Calculated properties

Crystal & Symmetry & Case & Theory & Remark & Result \\
\hline
Ruddlesden-Popper TiSr2O4 & - & holes & HSE06 + SOC & - & Seebeck coefficient at 900 K (doping 1e+18 per cm³) 843 μV/K; Seebeck coefficient at 900 K (doping 1e+19 per cm³) 645 μV/K; Seebeck coefficient at 900 K (doping 1e+20 per cm³) 447 μV/K; Seebeck coefficient at 900 K (doping 1e+21 per cm³) 256 μV/K \\
ZnSe & R3m & holes & HSE06 + SOC & - & Seebeck coefficient at 900 K (doping 1e+18 per cm³) 646 μV/K; Seebeck coefficient at 900 K (doping 1e+19 per cm³) 448 μV/K; Seebeck coefficient at 900 K (doping 1e+20 per cm³) 256 μV/K; Seebeck coefficient at 900 K (doping 1e+21 per cm³) 105 μV/K \\
SnCa2O4 & Cmce & electrons & HSE06 + SOC & - & Seebeck coefficient at 900 K (doping 1e+18 per cm³) -525 μV/K; Seebeck coefficient at 900 K (doping 1e+19 per cm³) -329 μV/K; Seebeck coefficient at 900 K (doping 1e+20 per cm³) -149 μV/K \\
Au7Rb3 & Cmmm & electrons & HSE06 + SOC & - & Seebeck coefficient at 900 K (doping 1e+18 per cm³) -2 μV/K; Seebeck coefficient at 900 K (doping 1e+19 per cm³) -2 μV/K; Seebeck coefficient at 900 K (doping 1e+20 per cm³) -2 μV/K; Seebeck coefficient at 900 K (doping 1e+21 per cm³) 1 μV/K \\
BaP4Te2 & Pnma & holes & HSE06 + SOC & - & Seebeck coefficient at 900 K (doping 1e+18 per cm³) 692 μV/K; Seebeck coefficient at 900 K (doping 1e+19 per cm³) 494 μV/K; Seebeck coefficient at 900 K (doping 1e+20 per cm³) 296 μV/K; Seebeck coefficient at 900 K (doping 1e+21 per cm³) 103 μV/K \\
TeO2 & Ima2 & electrons & HSE06 + SOC & - & Seebeck coefficient at 900 K (doping 1e+18 per cm³) -700 μV/K; Seebeck coefficient at 900 K (doping 1e+19 per cm³) -502 μV/K; Seebeck coefficient at 900 K (doping 1e+20 per cm³) -305 μV/K; Seebeck coefficient at 900 K (doping 1e+21 per cm³) -127 μV/K \\
NiSiTe & Pca2_1 & holes & r²SCAN + SOC & The undoped crystal's own electrons and holes change the coefficient by 10 μV/K or more up to 10²¹ per cm³ at 300 K, up to 10²¹ at 600 K and up to 10²¹ at 900 K, and the second set's often at heavier doping and lower temperature too. Those values hang on the overlap, and on giving electrons and holes the same relaxation time. r2SCAN can close a real gap. HSE06 gives these bands no gap & Seebeck coefficient at 900 K (doping 1e+18 per cm³) 65 μV/K; Seebeck coefficient at 900 K (doping 1e+19 per cm³) 66 μV/K; Seebeck coefficient at 900 K (doping 1e+20 per cm³) 71 μV/K; Seebeck coefficient at 900 K (doping 1e+21 per cm³) 83 μV/K \\
CdAg2SiSe3S & Cm & electrons & HSE06 + SOC & - & Seebeck coefficient at 900 K (doping 1e+18 per cm³) -412 μV/K; Seebeck coefficient at 900 K (doping 1e+19 per cm³) -222 μV/K; Seebeck coefficient at 900 K (doping 1e+20 per cm³) -80 μV/K \\
Cu2ZnSnTe2Se2 & C2 & electrons & r²SCAN + SOC & The undoped crystal's own electrons and holes change the coefficient by 10 μV/K or more up to 10¹⁹ per cm³ at 300 K, up to 10¹⁹ at 600 K and up to 10²⁰ at 900 K, and the second set's often at heavier doping and lower temperature too. Those values hang on the gap, and on giving electrons and holes the same relaxation time. r2SCAN usually makes a gap too narrow. HSE06 gives these bands a gap of 0.50 eV & Seebeck coefficient at 900 K (doping 1e+18 per cm³) -52 μV/K; Seebeck coefficient at 900 K (doping 1e+19 per cm³) -66 μV/K; Seebeck coefficient at 900 K (doping 1e+20 per cm³) -126 μV/K; Seebeck coefficient at 900 K (doping 1e+21 per cm³) -66 μV/K \\
SrGa2P2 & R-3m & holes & HSE06 + SOC & - & Seebeck coefficient at 900 K (doping 1e+18 per cm³) 154 μV/K; Seebeck coefficient at 900 K (doping 1e+19 per cm³) 243 μV/K; Seebeck coefficient at 900 K (doping 1e+20 per cm³) 103 μV/K \\
In2SiTe & I-42d & holes & r²SCAN + SOC & The undoped crystal's own electrons and holes change the coefficient by 10 μV/K or more up to 10¹⁸ per cm³ at 900 K, and the second set's often at heavier doping and lower temperature too. Those values hang on the gap, and on giving electrons and holes the same relaxation time. r2SCAN usually makes a gap too narrow. HSE06 gives these bands a gap of 0.98 eV & Seebeck coefficient at 900 K (doping 1e+18 per cm³) 491 μV/K; Seebeck coefficient at 900 K (doping 1e+19 per cm³) 429 μV/K; Seebeck coefficient at 900 K (doping 1e+20 per cm³) 246 μV/K; Seebeck coefficient at 900 K (doping 1e+21 per cm³) 106 μV/K \\
cubic perovskite CsYbF3 & Pm-3m & electrons & r²SCAN + SOC & The undoped crystal's own electrons and holes change the coefficient by 10 μV/K or more up to 10²⁰ per cm³ at 300 K, up to 10²⁰ at 600 K and up to 10²¹ at 900 K, and the second set's often at heavier doping and lower temperature too. Those values hang on the gap, and on giving electrons and holes the same relaxation time. r2SCAN can close a real gap. HSE06 gives these bands a gap of 1.18 eV & Seebeck coefficient at 900 K (doping 1e+18 per cm³) -41 μV/K; Seebeck coefficient at 900 K (doping 1e+19 per cm³) -41 μV/K; Seebeck coefficient at 900 K (doping 1e+20 per cm³) -41 μV/K; Seebeck coefficient at 900 K (doping 1e+21 per cm³) -36 μV/K \\